First-principles data

crystal & symmetry & case & method & result \\
\hline
BaLaAuTe3 & Cmcm & electrons & HSE06 + SOC & thermopower S with 1e+18 carriers/cm³ at 300 K -480 uV/K; thermopower S with 1e+19 carriers/cm³ at 300 K -284 uV/K; thermopower S with 1e+20 carriers/cm³ at 300 K -108 uV/K; thermopower S with 1e+21 carriers/cm³ at 300 K -32 uV/K \\
orthorhombic CaBi$_{2}$O$_{4}$ & Imma & free holes & HSE06 + SOC & thermopower S with 1e+18 carriers/cm³ at 300 K 612 uV/K; thermopower S with 1e+19 carriers/cm³ at 300 K 414 uV/K; thermopower S with 1e+20 carriers/cm³ at 300 K 223 uV/K; thermopower S with 1e+21 carriers/cm³ at 300 K 69 uV/K \\
monoclinic CdBeSe$_{2}$ & Cm & conduction-band electrons & HSE06 + SOC & thermopower S with 1e+18 carriers/cm³ at 300 K -276 uV/K; thermopower S with 1e+19 carriers/cm³ at 300 K -109 uV/K; thermopower S with 1e+20 carriers/cm³ at 300 K -29 uV/K \\
orthorhombic Sc$_{4}$O$_{4}$Se$_{3}$ & Amm2 & free holes & HSE06 + SOC & thermopower S with 1e+18 carriers/cm³ at 300 K 555 uV/K; thermopower S with 1e+19 carriers/cm³ at 300 K 357 uV/K; thermopower S with 1e+20 carriers/cm³ at 300 K 161 uV/K \\
hexagonal TbAuSn & P6$_{3}$mc & free holes & HSE06 & thermopower S with 1e+18 carriers/cm³ at 300 K -14 uV/K; thermopower S with 1e+19 carriers/cm³ at 300 K -14 uV/K; thermopower S with 1e+20 carriers/cm³ at 300 K -11 uV/K; thermopower S with 1e+21 carriers/cm³ at 300 K 2 uV/K \\
monoclinic diarsenic triselenide & - & free holes & HSE06 + SOC & thermopower S with 1e+18 carriers/cm³ at 300 K 563 uV/K; thermopower S with 1e+19 carriers/cm³ at 300 K 365 uV/K; thermopower S with 1e+20 carriers/cm³ at 300 K 174 uV/K; thermopower S with 1e+21 carriers/cm³ at 300 K 42 uV/K \\
monoclinic Al$_{2}$O$_{3}$ (aluminum(III) oxide) & C2/m & free holes & r2SCAN + SOC & thermopower S with 1e+18 carriers/cm³ at 300 K 659 uV/K; thermopower S with 1e+19 carriers/cm³ at 300 K 460 uV/K; thermopower S with 1e+20 carriers/cm³ at 300 K 264 uV/K; thermopower S with 1e+21 carriers/cm³ at 300 K 88 uV/K \\
alpha-calcium tetrahydroborate & Fddd & conduction-band electrons & r2SCAN + SOC & thermopower S with 1e+18 carriers/cm³ at 300 K -448 uV/K; thermopower S with 1e+19 carriers/cm³ at 300 K -254 uV/K; thermopower S with 1e+20 carriers/cm³ at 300 K -93 uV/K; thermopower S with 1e+21 carriers/cm³ at 300 K -18 uV/K \\